DFT results

r2SCAN meta-GGA run on BaSeO3 (space group Pnma) finished: conduction-band Fröhlich electron–phonon coupling constant = 7.66, hole Fröhlich coupling constant = 6.80, mean energy of the longitudinal polar phonons = 37 meV
DFT (PBEsol) run on Hf5Pt3 (space group P-4m2) finished: electronic DOS in a window of about ±0.2 eV centered on the Fermi energy = 0.704 states/eV per atom
r2SCAN meta-GGA run on Hf3GeAs2 (space group Immm) finished: position of the reflectivity dip = 690 nm, minimum reflectance of the dip = 35 %
optB88-vdW run on hexagonal SnC (space group #186) finished: computed min. direct gap = 1.210 eV
r2SCAN+rVV10 run on monoclinic Ra₂AgCl₆ (space group #14) finished: site-projected magnetic moment of Ag = 0.38 μB
r2SCAN+U run on CoSiF6 (space group R-3), at 600 K finished: intragrain lattice thermal conductivity along a for a grain size of 100 nm = 2.3 W/m-K, lattice contribution to the thermal conductivity along b within one grain of size 100 nm = 2.3 W/m-K, lattice thermal conductivity κ_L of an individual 100 nm crystallite along the c axis = 3.0 W/m-K
r2SCAN meta-GGA run on cubic Ca₈PN₄ (space group #216) finished: number of interstitial electrons per formula unit = 0.55
HSE06 hybrid DFT run on rhombohedral TiNb₃Co₇Cu (space group #160), Ag_Cu defect, on 1 of 4 sublattice sites finished: electronic DOS in a window of about ±0.4 eV centered on the Fermi energy = 0.633 states/eV per atom
r2SCAN+U and HSE06 run on La2MnGaO6 (space group P21/c) finished: maximum polar-mode LO frequency ω_LO = 695 cm^-1
r2SCAN+rVV10 run on C12H8CdI2N4O (space group P21) finished: conduction-band effective mass = 3.90 m0
r2SCAN+rVV10 run on monoclinic Cs₃YNp₂Se₆ (space group #12) finished: magnetic moment per atom = 0.67 μ_B/atom
r2SCAN+rVV10 run on rhombohedral Sr₂PdGe (space group #160) finished: absolute value of the nuclear quadrupole coupling constant of germanium = 12.9 MHz, highest ν_NQR(Ge) = 2.16 MHz
PET-OMat-S (machine-learned potential) run on MnCoNi4 (space group Pmm2), at 5 GPa (remark: without LO-TO splitting) finished: maximum zone-center phonon frequency (no LO-TO splitting) = 297 cm^-1
r2SCAN meta-GGA run on tetragonal Sr₂PdAuN (space group #123) finished: electric field gradient (EFG) V_zz at strontium nuclei = -13.4 ×10²¹ V/m², EFG asymmetry parameter η at the Sr site = 0.12, absolute value of the nuclear quadrupole coupling constant of strontium = 99.1 MHz, highest ν_NQR(Sr) = 16.5 MHz, electric field gradient (EFG) V_zz at nitrogen nuclei = 1.70 ×10²¹ V/m², EFG asymmetry parameter η at the N site = 0.00
r2SCAN+rVV10 run on rhombohedral Bi₈Te₉ (space group #166), 300 K (remark: metallic, and in good metals electrons carry most of the heat; the lattice part leaves out scattering by electrons, so may be too high) finished: lattice component of thermal conductivity (κ_l) = 1.4 W/m-K, k_L (no isotope scattering) = 1.4 W/m-K, κ_ph with boundary scattering for 100 nm grains = 1.2 W/m-K, lattice heat diffusivity = 1.2 mm²/s, isochoric heat capacity Cv = 1.17 MJ/(m³ K), mode-heat-capacity-weighted average anharmonic linewidth as a percentage of frequency = 1.9
r2SCAN+rVV10 run on orthorhombic Zr₁₁Sn₂Te₃ (space group #22) finished: V/N = 22.3 Å³/atom
MACE-MPA-0 (machine-learned potential) run on MnRuRhGa (space group R3m) finished: V/N = 13.8 Å³/atom
r2SCAN+rVV10 run on HoVO4 (space group I41/amd) finished: E_form = -3.36 eV atom⁻¹
HSE06 hybrid DFT run on rhombohedral Ba₃Cr₂S₆ (space group #167) finished: largest atomic magnetic moment = 2.89 μB, saturation magnetisation μ_0M_s = 0.00 T, energy change from FM to the most stable non-FM ordering = -14 meV per magnetic atom
r2SCAN meta-GGA run on cubic LiRuIn₂ (space group #225) finished: rms atomic displacement of lithium per Cartesian direction at 298 K = 0.125 Å, rms atomic displacement of ruthenium per Cartesian direction at 298 K = 0.091 Å, rms atomic displacement of indium per Cartesian direction at 298 K = 0.087 Å
r2SCAN meta-GGA run on Ag2Cr2GeS6 (space group C2/m), (13-1) surface, ending in 3 S over Ag2Cr2Ge, from the bulk band edges finished: VBM depth below vacuum = 5.96 eV
r2SCAN meta-GGA run on SrGaGeH (space group P3m1) (remark: signs depend on the cell's orientation) finished: d15 = 4.1 pC/N, d22 = 1.1 pC/N, d31 = -1.8 pC/N, d33 = 1.3 pC/N
r2SCAN meta-GGA run on monoclinic Mg₆Ga₅ (space group #12) finished: Im ε_inter at ħω = 3 eV = 9.4, Im ε_inter at ħω = 5 eV = 2.0
a dielectric-dependent hybrid+SOC run on KSbO₃/KTaO₃ heterojunction, (001) orientation, at the in-plane lattice constant of SrTiO₃ finished: valence band lineup (KSbO₃ measured from KTaO₃) = -0.160 eV, computed bandgap of KSbO₃ = 1.436 eV, computed bandgap of KTaO₃ = 3.854 eV
r2SCAN+SOC run on Ti4Co3 (space group R-3) finished: spin magnetization = 0.10 T
r2SCAN+rVV10 run on Rb2LiPa2Se6 (space group C2/m) finished: N_V (300 K) = 1.1e+21 cm⁻³, splitting between the top valence band and the next same-spin band = 1.63 eV, energy distance to the opposite-spin VBM = 1.66 eV
r2SCAN meta-GGA run on orthorhombic MnIr₆In₅ (space group #65) finished: N(E_F) with SOC = 0.18 per eV per atom
r2SCAN meta-GGA run on orthorhombic ZnAlON (space group #26) finished: rms displacement of O along the a axis at 298 K = 0.075 Å, root-mean-square displacement of oxygen atoms along b at 298 K = 0.067 Å, root-mean-square displacement of oxygen along the c axis at 298 K = 0.065 Å, rms displacement of N along the a axis at 298 K = 0.063 Å, root-mean-square displacement of nitrogen atoms along b at 298 K = 0.069 Å, root-mean-square displacement of nitrogen along the c axis at 298 K = 0.071 Å
r2SCAN meta-GGA run on monoclinic Sr₂V₃O₉(20-1) surface (space group #9) (remark: may be polar) finished: specific surface energy = 0.73 J/m^2
r2SCAN meta-GGA run on orthorhombic ScZr₁₄Nb (space group #38) finished: electric field gradient (EFG) V_zz at scandium nuclei = -0.83 ×10²¹ V/m², EFG asymmetry parameter η at the Sc site = 0.08, absolute value of the nuclear quadrupole coupling constant of scandium = 4.43 MHz, highest ν_NQR(Sc) = 0.948 MHz, electric field gradient (EFG) V_zz at niobium nuclei = -1.16 ×10²¹ V/m², EFG asymmetry parameter η at the Nb site = 0.92
r2SCAN+U run on rhombohedral MgMnO₃ (space group #148), 600 K finished: lattice component of thermal conductivity (κ_l) = 9.9 W/m-K, k_L (no isotope scattering) = 10 W/m-K, κ_ph with boundary scattering for 100 nm grains = 7.1 W/m-K, lattice heat diffusivity = 2.5 mm²/s, isochoric heat capacity Cv = 3.89 MJ/(m³ K), mode-heat-capacity-weighted average anharmonic linewidth as a percentage of frequency = 1.8
r2SCAN meta-GGA run on LiTaO2 (space group P63/mmc), (0001) surface finished: specific surface energy = 1.14 J/m^2